Simulation summary

cubic ScCo2Ge (space group Fm-3m, No. 225) by r2SCAN => volume of the conventional unit cell 210.6 Å³, number of atoms in the cell 16
hexagonal Ca2NI (space group P6_3/mmc, No. 194) by r2SCAN => volume of the conventional unit cell (8 atoms) 182.0 Å³
orthorhombic Zn4SSe2Te (space group Amm2, No. 38) by HSE06 => volume of the conventional unit cell 379.8 Å³, number of formula units Z 2
orthorhombic PaTiN3 (space group Pnma, No. 62) by r2SCAN => volume of the conventional unit cell 235.8 Å³, number of formula units Z 4, volume per atom 11.79 Å³
1T-platinum(IV) selenide (space group P-3m1, No. 164) by PBE+D3(BJ) => volume of the conventional unit cell (3 atoms) 59.19 Å³
La3CO2I3 (space group C2/m) by r2SCAN+rVV10 => volume of the conventional unit cell (36 atoms) 957.6 Å³, volume per atom 26.60 Å³
orthorhombic Rb12Au5Bi (space group Immm, No. 71) by r2SCAN => volume of the conventional unit cell 1637 Å³, number of atoms in the cell 36
cubic KScHfTiO6 (space group F-43m, No. 216) by MACE-MPA-0 (machine-learned potential) => volume of the conventional unit cell (Z = 4) 504.2 Å³
rhombohedral CaAu3Ta6Nb5O30 (space group R3, No. 146) by r2SCAN => volume of the conventional unit cell (hexagonal axes) 1674 Å³, number of formula units Z 3
hexagonal Ti3CoAl3Ge2 (space group P-62m, No. 189) by r2SCAN => volume of the conventional unit cell (Z = 1) 135.5 Å³, volume per atom 15.06 Å³
rhombohedral PbMgSSe (space group R3m, No. 160) by PBEsol => volume of the conventional unit cell (hexagonal axes, Z = 12) 1098 Å³
tetragonal MgScRhPt (space group P-42m, No. 111) by MACE-MPA-0 (machine-learned potential) => volume of the conventional unit cell (Z = 4) 259.3 Å³
GaAlB2P4 (space group Amm2) by HISS+SOC => volume of the conventional unit cell 248.4 Å³, number of formula units Z 2
MgHfRuRh (space group F-43m) by r2SCAN => volume of the conventional unit cell 253.0 Å³, number of formula units Z 4
MgSe2 (space group Pnnm) by PET-OMAD-S (machine-learned potential) => volume of the conventional unit cell (6 atoms) 136.2 Å³
orthorhombic TiMo3 (space group Cmmm, No. 65) by PBE => volume of the conventional unit cell 126.9 Å³, number of atoms in the cell 8, volume per atom 15.86 Å³